Simulation summary

Within BEEF-vdW, PbCs₂Cl₂At₂ [#139] is found to have a cell volume V (14 atoms) of 687.8 Å³.